Simulation summary

Formula & Symmetry & Theory & Volume-normalised absorption cross-section of a small spherical particle in water over 400–700 nm [μm²/μm³] & Volume-normalised absorption cross-section of a small spherical particle in water over 700–1350 nm [μm²/μm³] \\
\hline
Sc2MgPd5 & Pbam & DFT (r2SCAN) & 13 & 3.7 \\
KPd$_2$Sb$_2$ & C2/m, no. 12 & r2SCAN+rVV10 & 28 & 7.8 \\